compound & space group & functional & total spin moment per formula unit [μB] \\
\hline
Sc$_2$PtGa$_3$ & P3m1 & DFT-r2SCAN & 0.00 \\
Na$_2$FeSnF$_6$ & P1 & r2SCAN+U & 4.0 \\